Calculated properties

Formula; Space group; System; Theory; Remark; Result
amorphous Ge34Se42Te24; -; -; r²SCAN+rVV10; a learned potential made the glass; "electronic dielectric constant 9.01; static permittivity ε_s 13.5"
trigonal CaVSbO6; P-31c; positive charge carriers (holes); HSE06 + SOC; -; "Seebeck coefficient (1e+18 cm⁻³ doping, 600 K) 845 μV/K; Seebeck coefficient (1e+19 cm⁻³ doping, 600 K) 647 μV/K; Seebeck coefficient (1e+20 cm⁻³ doping, 600 K) 448 μV/K; Seebeck coefficient (1e+21 cm⁻³ doping, 600 K) 250 μV/K"